First-principles data

Compound  Space group  System  Functional  Remark  Result
SrAg2Te2  P-3m1  -  WC  -  frequency of the lowest Γ-point optical mode (negative values denote imaginary frequencies) 27.85 1/cm
ordered Ta0.5Nb0.5Ir2Al3  I4/mmm  -  PBEsol  -  frequency of the lowest Γ-point optical mode (negative values denote imaginary frequencies) 91.76 1/cm
AuSnSb  P3m1  -  vdW-DF-cx  -  frequency of the lowest Γ-point optical mode (negative values denote imaginary frequencies) 96.81 1/cm
KO2F2  C2/m  -  AM05  doubtful: it relaxed to a cell whose proportions differ from the given one's by over 8%  frequency of the lowest Γ-point optical mode (negative values denote imaginary frequencies) -29.39 1/cm
Ge2As2Te5  P-3m1  -  rVV10  -  frequency of the lowest Γ-point optical mode (negative values denote imaginary frequencies) -76.45 1/cm
CaInF6  Fm-3m  -  HSE06  -  frequency of the lowest Γ-point optical mode (negative values denote imaginary frequencies) 39.57 1/cm
Ta4Cr  I4/m  -  r2SCAN  -  frequency of the lowest Γ-point optical mode (negative values denote imaginary frequencies) 108.5 1/cm
PtSiS  Pca21  -  r2SCAN  -  frequency of the lowest Γ-point optical mode (negative values denote imaginary frequencies) 119.2 1/cm; directionally averaged lattice thermal conductivity κL at room temperature 34.16 W m-1 K-1; mean phonon thermal conductivity κph at room temperature, excluding phonon-isotope scattering 35.13 W m-1 K-1
SrNiMnZn  R3m  -  HSE06  -  frequency of the lowest Γ-point optical mode (negative values denote imaginary frequencies) 69.03 1/cm
ordered Al0.5In0.5P0.25As0.75  C2/m  -  r2SCAN  -  frequency of the lowest Γ-point optical mode (negative values denote imaginary frequencies) 59.93 1/cm
A15 Fe  Pm-3n  +2.4% equibiaxial strain in (001)  HSE06  -  frequency of the lowest Γ-point optical mode (negative values denote imaginary frequencies) -110.6 1/cm
wurtzite CdS  P6_3mc  -  PBEsol  -  frequency of the lowest Γ-point optical mode (negative values denote imaginary frequencies) 41.82 1/cm
Ag4S3O3  P1  at 2.5 gigapascals  PBEsol  -  frequency of the lowest Γ-point optical mode (negative values denote imaginary frequencies) 70.01 1/cm
ordered In0.75Al0.25P0.5As0.5  Amm2  [001] axis strained uniaxially by +1%  PBEsol  -  frequency of the lowest Γ-point optical mode (negative values denote imaginary frequencies) 43.28 1/cm
LaSc5O9  Cm  [010] axis strained uniaxially by -2.4%  PBEsol  -  frequency of the lowest Γ-point optical mode (negative values denote imaginary frequencies) 98.56 1/cm; ε∞ (isotropic average) 5.071; direction-averaged n(0) 2.252
CaZnGa2  Cmcm  -  SevenNet-0 (machine-learned potential)  -  frequency of the lowest Γ-point optical mode (negative values denote imaginary frequencies) 63.93 1/cm
HfNbN  Pmn2_1  -  PBEsol  -  frequency of the lowest Γ-point optical mode (negative values denote imaginary frequencies) 131.1 1/cm; total EPC strength λ 0.214; electronic mean free path ℓ at room temperature 9.298 nm
Mg3Sc2Os  P4/mmm  -  SevenNet-0 (machine-learned potential)  -  frequency of the lowest Γ-point optical mode (negative values denote imaginary frequencies) 82.08 1/cm
La3TaO7  C2221  -  r2SCAN  -  frequency of the lowest Γ-point optical mode (negative values denote imaginary frequencies) 30.45 1/cm; ε∞ (isotropic average) 4.415; direction-averaged n(0) 2.101
Mg3BN3  P4/mmm  P4/mmm before relaxation  r2SCAN  -  frequency of the lowest Γ-point optical mode (negative values denote imaginary frequencies) 153.4 1/cm; directionally averaged lattice thermal conductivity κL at room temperature 17.02 W m-1 K-1; lattice thermal conductivity perpendicular to the c axis at room temperature 19.10 W m-1 K-1; mean phonon thermal conductivity κph at room temperature, excluding phonon-isotope scattering 17.55 W m-1 K-1
ordered In0.2Ga0.8P0.6Sb0.4  R3m  +3% equibiaxial strain in (0001)  PBEsol  doubtful: differences from other cells or methods may come from unequal k-meshes, smearings or other settings  frequency of the lowest Γ-point optical mode (negative values denote imaginary frequencies) 36.84 1/cm
ordered Mg0.5Zn0.25Cd0.25Te  Pm  -1.2% equibiaxial strain in (001)  PBEsol  -  frequency of the lowest Γ-point optical mode (negative values denote imaginary frequencies) 29.07 1/cm; ε∞ (isotropic average) 6.976; direction-averaged n(0) 2.641
Co3Si  P6_3/mmc  -  GFN1-xTB (tight binding)  -  frequency of the lowest Γ-point optical mode (negative values denote imaginary frequencies) 104.4 1/cm
AsOF  P2_1  -  rVV10  -  frequency of the lowest Γ-point optical mode (negative values denote imaginary frequencies) 59.72 1/cm